[HSE06 with spin–orbit coupling] hexagonal Ba3As2P in P-62m: intrinsic S at 600 K = -642 μV K⁻¹, intrinsic S at 900 K = -506 μV K⁻¹
[the RPA on the volume (on r²SCAN's orbitals)] tetragonal Zn2SiTe4 in I-42m: RPA atomic volume = 30.06 Å3/atom